Within r2SCAN meta-GGA, C14 WBe2 is found to have a total spin moment of 0.00 μB/formula unit.
Within DFT (PBE), Fe2NiAu3 (Fd-3m, No. 227) (remark: another spin order may be lower) is found to have a total spin moment of 6.23 μB/formula unit.
Within r2SCAN meta-GGA, Ba2NiNbO6 (R-3m) is found to have a total spin moment of 0.00 μB/formula unit.
Within DFT (PBEsol), SnCo3O4 (P3m1, No. 156) (remark: another spin order may be lower) is found to have a total spin moment of 7.77 μB/formula unit.